Simulation summary

- In4TeSe2S (space group Cm): PET-MAD-S 1.6+D3(BJ) (machine-learned potential) cell volume V 478.8 Å³, number of formula units Z 2
- Mg₃Ni₂Cu (space group Cmmm): PET-OMat-S (machine-learned potential) unit cell volume 173.8 Å³, number of formula units Z 2, volume per atom 14.48 Å³
- stannic sulfide (space group Fd3̄m): PBE cell volume V 1192 Å³, number of atoms in the cell 48
- MnCo2Ga3 (space group P4/mmm): r2SCAN unit cell volume 74.52 Å³, number of atoms in the cell 6
- IrCu₂Al (space group P2/m): r2SCAN unit cell volume 51.16 Å³, number of atoms in the cell 4
- N2SeS2O2 (space group P21): r2SCAN+D4 unit cell volume 245.8 Å³, number of formula units Z 2
- WHf₃Se₂Te₆ (space group P3m1): rev-vdW-DF2 volume of the unit cell 332.2 Å³, number of formula units Z 1, volume per atom 27.68 Å³
- BaCdOPo (space group P63mc): PBEsol unit cell volume (8 atoms) 228.7 Å³